Crystal	Symmetry	Functional	Result
Co8O2(TeO6)(AsO4)2	P2_1/c, monoclinic	r²SCAN+U	m*_DOS (electrons) 0.54 m₀; effective density of states in the conduction band at 300 K 1e+19 cm^-3; CB1–CB2 separation within the CBM spin channel 0.55 eV; effective hole mass 12 m₀; hole DOS effective mass 8.6 m₀; effective DOS N_v (T = 300 K) 6.3e+20 cm^-3
C20H24N2O6	P-1	r²SCAN+rVV10	m*_DOS (electrons) 2.3 m₀; effective density of states in the conduction band at 300 K 8.6e+19 cm^-3; CB1–CB2 separation 1.25 eV; effective hole mass 6.7 m₀; hole DOS effective mass 7.0 m₀; effective DOS N_v (T = 300 K) 4.6e+20 cm^-3
potassium aluminum tungsten oxide K5AlW6O22	C2, monoclinic	DFT-r2SCAN	m*_DOS (electrons) 3.0 m₀; effective density of states in the conduction band at 300 K 1.3e+20 cm^-3; CB1–CB2 separation 0.05 eV; effective hole mass 34 m₀; hole DOS effective mass 11 m₀; effective DOS N_v (T = 300 K) 9.6e+20 cm^-3
KHg2MnCl8	P-1	r²SCAN+U+rVV10	m*_DOS (electrons) 8.3 m₀; effective density of states in the conduction band at 300 K 6e+20 cm^-3; CB1–CB2 separation within the CBM spin channel 1.36 eV; effective hole mass 7.2 m₀; hole DOS effective mass 7.6 m₀; effective DOS N_v (T = 300 K) 5.2e+20 cm^-3
CsCmTe2	R-3m, rhombohedral	r²SCAN+rVV10	m*_DOS (electrons) 0.88 m₀; effective density of states in the conduction band at 300 K 2.1e+19 cm^-3; CB1–CB2 separation within the CBM spin channel 0.24 eV; effective hole mass 0.66 m₀; hole DOS effective mass 1.0 m₀; effective DOS N_v (T = 300 K) 2.6e+19 cm^-3
Na3Sc3CrO8	R-3m	r²SCAN+U	m*_DOS (electrons) 9.3 m₀; effective density of states in the conduction band at 300 K 7.1e+20 cm^-3; CB1–CB2 separation within the CBM spin channel 1.40 eV; effective hole mass 6.0 m₀; hole DOS effective mass 9.5 m₀; effective DOS N_v (T = 300 K) 7.4e+20 cm^-3
CdAlAsSe	R3m	r²SCAN+rVV10	m*_DOS (electrons) 0.12 m₀; effective density of states in the conduction band at 300 K 1.1e+18 cm^-3; CB1–CB2 separation 1.11 eV; effective hole mass 0.54 m₀; hole DOS effective mass 1.4 m₀; effective DOS N_v (T = 300 K) 4e+19 cm^-3
CuIrSiS4	Imma	DFT-r2SCAN	m*_DOS (electrons) 0.48 m₀; effective density of states in the conduction band at 300 K 8.3e+18 cm^-3; CB1–CB2 separation 0.25 eV; effective hole mass 1.2 m₀; hole DOS effective mass 4.2 m₀; effective DOS N_v (T = 300 K) 2.2e+20 cm^-3
sodium beryllium sulfide Na6BeS4	P6_3mc, hexagonal	DFT-r2SCAN	m*_DOS (electrons) 0.40 m₀; effective density of states in the conduction band at 300 K 6.4e+18 cm^-3; CB1–CB2 separation 1.25 eV; effective hole mass 1.5 m₀; hole DOS effective mass 2.1 m₀; effective DOS N_v (T = 300 K) 7.4e+19 cm^-3
lead indium fluoride PbInF4	P-1, triclinic	DFT-r2SCAN	m*_DOS (electrons) 1.4 m₀; effective density of states in the conduction band at 300 K 4.3e+19 cm^-3; CB1–CB2 separation 0.59 eV; effective hole mass 6.7 m₀; hole DOS effective mass 9.5 m₀; effective DOS N_v (T = 300 K) 7.4e+20 cm^-3
elpasolite K2NaScF6	-	DFT-r2SCAN	m*_DOS (electrons) 26 m₀; effective density of states in the conduction band at 300 K 3.4e+21 cm^-3; CB1–CB2 separation 0.00 eV; effective hole mass 5.1 m₀; hole DOS effective mass 17 m₀; effective DOS N_v (T = 300 K) 1.8e+21 cm^-3
Li4NiWO6	C2	r²SCAN+U	m*_DOS (electrons) 3.0 m₀; effective density of states in the conduction band at 300 K 1.3e+20 cm^-3; CB1–CB2 separation within the CBM spin channel 0.18 eV; absolute energy difference between the majority- and minority-spin conduction band edges 0.05 eV; effective hole mass 2.9 m₀; hole DOS effective mass 2.5 m₀
Li3V2O2(PO4)2	P-1, triclinic	r²SCAN+U	m*_DOS (electrons) 3.6 m₀; effective density of states in the conduction band at 300 K 1.7e+20 cm^-3; CB1–CB2 separation within the CBM spin channel 0.06 eV; absolute energy difference between the majority- and minority-spin conduction band edges 1.06 eV; effective hole mass 1.7 m₀; hole DOS effective mass 3.5 m₀
Ce2SbS5Br	P2_1/c, monoclinic	DFT-r2SCAN	m*_DOS (electrons) 16 m₀; effective density of states in the conduction band at 300 K 1.6e+21 cm^-3; CB1–CB2 separation within the CBM spin channel 0.00 eV; absolute energy difference between the majority- and minority-spin conduction band edges 0.26 eV; hole DOS effective mass 20 m₀; effective DOS N_v (T = 300 K) 2.2e+21 cm^-3
Tl2SrBr4	C2/m	r²SCAN+rVV10	m*_DOS (electrons) 1.3 m₀; effective density of states in the conduction band at 300 K 3.9e+19 cm^-3; CB1–CB2 separation 0.34 eV; effective hole mass 1.8 m₀; hole DOS effective mass 4.6 m₀; effective DOS N_v (T = 300 K) 2.4e+20 cm^-3
Tl2Sr3Cl8	C2/m	r²SCAN+rVV10	m*_DOS (electrons) 0.61 m₀; effective density of states in the conduction band at 300 K 1.2e+19 cm^-3; CB1–CB2 separation 0.52 eV; effective hole mass 3.0 m₀; hole DOS effective mass 4.8 m₀; effective DOS N_v (T = 300 K) 2.6e+20 cm^-3
RbCaTaS4	P21/m	r²SCAN+rVV10	m*_DOS (electrons) 2.0 m₀; effective density of states in the conduction band at 300 K 7e+19 cm^-3; CB1–CB2 separation 0.23 eV; effective hole mass 1.5 m₀; hole DOS effective mass 3.5 m₀; effective DOS N_v (T = 300 K) 1.6e+20 cm^-3
calcium iridium hydride Ca2IrH5	I4mm, tetragonal	DFT-r2SCAN	m*_DOS (electrons) 1.0 m₀; effective density of states in the conduction band at 300 K 2.6e+19 cm^-3; CB1–CB2 separation 1.42 eV; effective hole mass 1.3 m₀; hole DOS effective mass 2.5 m₀; effective DOS N_v (T = 300 K) 9.7e+19 cm^-3
C11H8ClN3O	P-1, triclinic	r²SCAN+rVV10	m*_DOS (electrons) 7.3 m₀; effective density of states in the conduction band at 300 K 4.9e+20 cm^-3; CB1–CB2 separation 0.03 eV; effective hole mass 5.8 m₀; hole DOS effective mass 5.3 m₀; effective DOS N_v (T = 300 K) 3.1e+20 cm^-3
sodium lithium tin fluoride NaLiSnF6	P-31c, trigonal	DFT-r2SCAN	m*_DOS (electrons) 0.75 m₀; effective density of states in the conduction band at 300 K 1.6e+19 cm^-3; CB1–CB2 separation 0.75 eV; effective hole mass 27 m₀; hole DOS effective mass 39 m₀; effective DOS N_v (T = 300 K) 6.1e+21 cm^-3
barium palladium fluoride BaPdF4	Fddd, orthorhombic	DFT-r2SCAN	m*_DOS (electrons) 8.6 m₀; effective density of states in the conduction band at 300 K 6.3e+20 cm^-3; CB1–CB2 separation 0.00 eV; effective hole mass 14 m₀; hole DOS effective mass 18 m₀; effective DOS N_v (T = 300 K) 1.9e+21 cm^-3
RbSnAs	P63mc	r²SCAN+rVV10	m*_DOS (electrons) 0.12 m₀; effective density of states in the conduction band at 300 K 1.1e+18 cm^-3; CB1–CB2 separation 0.56 eV; effective hole mass 0.37 m₀; hole DOS effective mass 1.1 m₀; effective DOS N_v (T = 300 K) 2.9e+19 cm^-3
bismuth copper sulfide BiCuS2	Pnma, orthorhombic	r²SCAN+rVV10	m*_DOS (electrons) 1.9 m₀; effective density of states in the conduction band at 300 K 6.7e+19 cm^-3; CB1–CB2 separation 0.00 eV; effective hole mass 2.3 m₀; hole DOS effective mass 3.4 m₀; effective DOS N_v (T = 300 K) 1.6e+20 cm^-3
sodium zinc titanium oxide Na2ZnTiO4	I-4, tetragonal	DFT-r2SCAN	m*_DOS (electrons) 0.66 m₀; effective density of states in the conduction band at 300 K 1.4e+19 cm^-3; CB1–CB2 separation 1.10 eV; effective hole mass 3.7 m₀; hole DOS effective mass 8.0 m₀; effective DOS N_v (T = 300 K) 5.7e+20 cm^-3
iron ruthenium iodide Fe2RuI8	C2/m, monoclinic	r²SCAN+U+rVV10	m*_DOS (electrons) 6.1 m₀; effective density of states in the conduction band at 300 K 3.8e+20 cm^-3; CB1–CB2 separation within the CBM spin channel 0.10 eV; effective hole mass 3.3 m₀; hole DOS effective mass 3.0 m₀; effective DOS N_v (T = 300 K) 1.3e+20 cm^-3
Na2Ga2Te3S	C2, monoclinic	r²SCAN+rVV10	m*_DOS (electrons) 0.26 m₀; effective density of states in the conduction band at 300 K 3.3e+18 cm^-3; CB1–CB2 separation 0.66 eV; effective hole mass 0.62 m₀; hole DOS effective mass 0.64 m₀; effective DOS N_v (T = 300 K) 1.3e+19 cm^-3
C6H14ClNO3Zn	P-1	r²SCAN+rVV10	m*_DOS (electrons) 3.2 m₀; effective density of states in the conduction band at 300 K 1.5e+20 cm^-3; CB1–CB2 separation 0.29 eV; effective hole mass 4.1 m₀; hole DOS effective mass 7.7 m₀; effective DOS N_v (T = 300 K) 5.3e+20 cm^-3
Sr2BN2Cl	Pnma, orthorhombic	DFT-r2SCAN	m*_DOS (electrons) 0.43 m₀; effective density of states in the conduction band at 300 K 7.1e+18 cm^-3; CB1–CB2 separation 0.59 eV; effective hole mass 2.8 m₀; hole DOS effective mass 5.0 m₀; effective DOS N_v (T = 300 K) 2.8e+20 cm^-3
C10H8N2O2	C2/c	r²SCAN+rVV10	m*_DOS (electrons) 11 m₀; effective density of states in the conduction band at 300 K 9.2e+20 cm^-3; CB1–CB2 separation 0.00 eV; effective hole mass 8.4 m₀; hole DOS effective mass 14 m₀; effective DOS N_v (T = 300 K) 1.3e+21 cm^-3
copper indium hafnium selenide CuInHfSe3	Cmcm, orthorhombic	DFT-r2SCAN	m*_DOS (electrons) 1.1 m₀; effective density of states in the conduction band at 300 K 2.8e+19 cm^-3; CB1–CB2 separation 0.00 eV; effective hole mass 0.67 m₀; hole DOS effective mass 1.5 m₀; effective DOS N_v (T = 300 K) 4.8e+19 cm^-3
strontium bismuth oxide Sr4Bi2O	I4/mmm, tetragonal	r²SCAN+rVV10	m*_DOS (electrons) 0.30 m₀; effective density of states in the conduction band at 300 K 4.1e+18 cm^-3; CB1–CB2 separation 0.31 eV; effective hole mass 0.41 m₀; hole DOS effective mass 0.82 m₀; effective DOS N_v (T = 300 K) 1.9e+19 cm^-3
sodium cerium vanadium oxide NaCeVO5	C2/c, monoclinic	DFT-r2SCAN	m*_DOS (electrons) 38 m₀; effective density of states in the conduction band at 300 K 5.8e+21 cm^-3; CB1–CB2 separation 0.00 eV; effective hole mass 2.1 m₀; hole DOS effective mass 9.8 m₀; effective DOS N_v (T = 300 K) 7.7e+20 cm^-3